PBEsol run on Si2As2O [Cmc21, no. 36] finished: cell volume (20 atoms) = 394.2 Å³, volume per atom = 19.71 Å³
r2SCAN run on La2CoRhSi6 [Amm2, no. 38] finished: unit cell volume = 347.5 Å³, number of formula units Z = 2
PBEsol run on Co4FeVS8 [R3m, no. 160] finished: volume of the unit cell (hexagonal axes, Z = 3) = 590.7 Å³
r2SCAN run on LiAgCrO4 [I-4] finished: unit cell volume = 203.4 Å³, number of atoms in the cell = 14, volume per atom = 14.53 Å³